Simulation summary

Task: estimate the r2SCAN meta-GGA result for the 155Gd Mössbauer spectrum of GdTa3O9 (space group P-1).
Answer: average Mössbauer isomer shift (IS) referenced to a source in a matrix of SmPd₃ 0.62 mm/s